Computed values

1. FeCo2Ni2 in R-3m: GGA-PBEsol (remark: another spin order may be lower) magnetic moment 6.93 μB/formula unit
2. Co3Pd3In2Sn2 in No. 25: r²SCAN (remark: another spin order may be lower) magnetic moment 4.16 μB/formula unit
3. CoGa2VTe6 in No. 10: r2SCAN+rVV10 (remark: the magnetic order is undecided) total magnetic moment 0.00 μB per formula unit
4. Fe5Sn2B in I4/mcm: r²SCAN total spin moment 12.46 μB per formula unit